First-principles data

formula  symmetry  case  functional  remark  result
Cl6Na2TiTl  P1  -  r2SCAN+U+rVV10  -  average volume per atom 25.9 A^3/atom
Cl9Cs3Pu2Sr  P-3m1  -  HSE06  -  theoretical energy band gap 1.10 eV
Dy2OS2  P21/c  S on O's site  DD-RSH-CAM  4f levels left out  (2+/0) thermodynamic transition level above the valence band edge 0.95 eV; (2+/0) thermodynamic transition level below the conduction band edge 3.01 eV
B2 TlTm  -  -  r²SCAN  -  bulk modulus B0 63 GPa